DFT results

Compound  Symmetry  System  Functional  Remark  Result
orthorhombic GaO5ScSr2  -  mobile holes (h⁺)  HSE06 + spin-orbit coupling  -  maximum S²σ/τ at room temperature 14 ×10¹⁰ W/(m K² s); maximum S²σ/τ at 600 K 30 ×10¹⁰ W/(m K² s); maximum S²σ/τ at 900 K 41 ×10¹⁰ W/(m K² s)
Cr7IrNb8O32  P-1  -  r2SCAN+U  -  incompressibility 187 GPa
Sb (0001) on top of ZnO (10−10)  -  -  r2SCAN+rVV10  -  interfacial separation 2.34 Å
perovskite strontium hafnium sulfide  Pnma  free carriers (electrons)  r2SCAN + spin-orbit coupling  -  300 K Seebeck coefficient when doped to 1e+18 carriers per cubic centimeter -498 uV/K; 300 K Seebeck coefficient when doped to 1e+19 carriers per cubic centimeter -315 uV/K; 300 K Seebeck coefficient when doped to 1e+20 carriers per cubic centimeter -175 uV/K; 300 K Seebeck coefficient when doped to 1e+21 carriers per cubic centimeter -47 uV/K
CsH4Rb3  I4/mmm  -  r2SCAN+rVV10  -  Cs-site Vzz 3.47 ×10²¹ V/m²; Cs-site field-gradient asymmetry parameter 0.00; magnitude of the Cs quadrupole coupling constant 0.288 MHz; highest pure quadrupole resonance frequency of cesium 0.062 MHz
Fm-3m LaSe(100) on Amm2 BaTiO3(100)  -  -  r2SCAN+rVV10 with HSE06 band edges  this method failed a lab check: a barrier's change between two metals on one substrate  electron injection barrier 0.17 eV; hole injection barrier 3.34 eV
BiCa3P  Pmmn  -  DFT-HSE06  -  computed smallest direct gap 1.21 eV; computed band gap with SOC 0.85 eV; computed minimum direct band gap with spin-orbit coupling 0.87 eV
(101)-oriented Ga3K2 surface  I4/mmm  -  DFT-r2SCAN  -  electron work function 1.84 eV
RhV  Cmmm  -  DFT-r2SCAN  -  R at λ = 450 nm 62 %; R at λ = 550 nm 61 %; R at λ = 633 nm 63 %; R at λ = 650 nm 63 %
Hf2N3Ti  I4/mmm  -  DFT-r2SCAN  -  magnetic moment per atom 0.00 μB per atom
CaGeP2  I-42d  -  DFT-HSE06  without LO-TO splitting  highest Γ-point phonon frequency 411 cm-1
Ge3Pt5Sr2  Ibam  -  DFT-r2SCAN  -  average Bader volume of Sr 17.5 Å3; average Bader volume of Pt 23.5 Å3; average Bader volume of Ge 15.6 Å3
Ba2BiInSe5  Cmc21  mobile holes (h⁺)  r2SCAN + spin-orbit coupling  -  900 K Seebeck coefficient when doped to 1e+18 carriers per cubic centimeter 676 uV/K; 900 K Seebeck coefficient when doped to 1e+19 carriers per cubic centimeter 482 uV/K; 900 K Seebeck coefficient when doped to 1e+20 carriers per cubic centimeter 285 uV/K; 900 K Seebeck coefficient when doped to 1e+21 carriers per cubic centimeter 101 uV/K
MoW4Zr  F-43m  -  OFR2  -  density of states N(E) averaged over approximately EF ± 0.2 eV 1.116 states/eV per atom
Si3V3W2  Ibam  -  DFT-r2SCAN  -  interband part of Im ε(ω) at a photon energy of 3 eV 19; interband part of Im ε(ω) at a photon energy of 5 eV 9.8
AgAl3CoNi  P4mm  -  TM  -  density of states N(E) averaged over approximately EF ± 0.4 eV 0.336 states/eV per atom; spin polarization near EF 12.44 %; largest atomic spin magnetic moment 0.643 μ_B